Computed values

At the G0W0 with the Bethe-Salpeter equation (from r2SCAN) level, A-lanthanum sesquioxide (remark: estimated for the indirect exciton, with the direct one at 5.45 eV) shows a calculated optical gap by G0W0 and the Bethe-Salpeter equation of 5.30 eV. As measured, it has a band gap of 5.8 eV (hexagonal).